First-principles data

Q: What does DFT-r2SCAN give for ZnThN₂ (#63)?
A: The total magnetic moment is 0.00 μB per formula unit.

Q: What does DFT-PBEsol give for Er₂B₃C₂ (#65) (remark: another spin order may be lower)?
A: The total magnetic moment is 5.29 μB per formula unit.

Q: What does PBE+D2 give for Co₈SiN (#111) (remark: another spin order may be lower)?
A: The total magnetic moment is 8.36 μB per formula unit.

Q: What does DFT-r2SCAN give for Sr₂BC₂N₂(CN) (#5)?
A: The total magnetic moment is 0.00 μB per formula unit.

Q: What does DFT-r2SCAN give for Na4MgNi3O8 (R-3m) (remark: the magnetic order is undecided)?
A: The total magnetic moment is 2.00 μB per formula unit.

Q: What does r²SCAN+rVV10 give for gadolinium orthoniobate (#15)?
A: The total magnetic moment is 0.00 μB per formula unit.

Q: What does DFT-r2SCAN give for YZrZn (P4/nmm)?
A: The total magnetic moment is 0.00 μB per formula unit.

Task: estimate the DFT-r2SCAN result for Nb4FeSi3 (I4/mcm).
Answer: total magnetic moment 2.47 μB per formula unit

Task: estimate the DFT-r2SCAN result for Mg₁₄CoGa (#38).
Answer: total magnetic moment 0.00 μB per formula unit

Task: estimate the r²SCAN+rVV10 result for KTa₃Si₆N₁₂ (#189).
Answer: total magnetic moment 0.00 μB per formula unit

Q: What does DFT-HSE06 give for Ba₂Te₇O₁₆ (#5)?
A: The total magnetic moment is 0.00 μB per formula unit.

Task: estimate the DFT-r2SCAN result for InAsO4 (I41/a).
Answer: total magnetic moment 0.00 μB per formula unit

Task: estimate the r²SCAN+rVV10 result for Rb₃YF₆ (#225).
Answer: total magnetic moment 0.00 μB per formula unit

Task: estimate the DFT-r2SCAN result for BaIn₆Ge₂ (#123).
Answer: total magnetic moment 0.00 μB per formula unit

Task: estimate the DFT-PBEsol result for Co₄SiGe (#74) (remark: another spin order may be lower).
Answer: total magnetic moment 3.36 μB per formula unit

Q: What does DFT-r2SCAN give for CoNiCu (#99) (remark: another spin order may be lower)?
A: The total magnetic moment is 2.46 μB per formula unit.